First-principles data

| compound | space group | theory | result |
|---|---|---|---|
| Sc3Tl | Pm-3m, cubic | MACE-MPA-0 (machine-learned potential) | unit-cell volume 94.62 Å³; number of atoms in the cell 4 |
| Ba2LaO3 | Immm, orthorhombic | r²SCAN | conventional cell volume 234.7 Å³; number of atoms in the cell 12 |
| BaFe2O4 | C2, monoclinic | r2SCAN+U | conventional cell volume 456.7 Å³; number of atoms in the cell 28 |
| tetragonal Na3SbS4 | P-421c, tetragonal | r2SCAN+rVV10 | unit cell volume 363.2 Å³; number of formula units Z 2 |
| SrAg2Ga | R-3m, rhombohedral | PBE+D3(BJ) | unit cell volume (hexagonal axes) 283.7 Å³; number of atoms in the cell 12 |
| HfTaReNi | F-43m, cubic | r²SCAN | unit cell volume (16 atoms) 256.2 Å³ |
| PrGaO3 | R-3c, rhombohedral | r²SCAN | unit cell volume (hexagonal axes, Z = 6) 348.3 Å³ |
| rutile HfO2 | - | LAK | conventional cell volume (Z = 2) 75.59 Å³ |
| tetragonal ZrOS | P4/nmm, tetragonal | rev-vdW-DF2 | unit-cell volume (Z = 2) 82.29 Å³ |
| Mg2Y2Ag3Au | I4mm, tetragonal | GGA-PBEsol | cell volume 325.7 Å³; number of formula units Z 2; volume per atom 20.36 Å³ |
| Sc2Ga4AlInO12 | C2, monoclinic | MACE-MPA-0 (machine-learned potential) | conventional cell volume (40 atoms) 470.0 Å³ |
| WRu5Si4 | P4/mmm, tetragonal | GGA-PBEsol | unit cell volume (Z = 1) 127.2 Å³ |
| AuTlO2 | R-3m | GGA-PBE | conventional cell volume (hexagonal axes) 180.5 Å³; number of formula units Z 3 |
| Li2HgBi | Fm-3m, cubic | r2SCAN+rVV10 | unit cell volume 321.4 Å³; number of formula units Z 4 |
| TlPuVCl6 | P-31c, trigonal | r2SCAN+U+rVV10 | cell volume V 539.1 Å³; number of formula units Z 2; volume per atom 29.95 Å³ |
| MgPt2 | Fd-3m | PET-OMAD-S (machine-learned potential) | unit cell volume (Z = 8) 405.2 Å³ |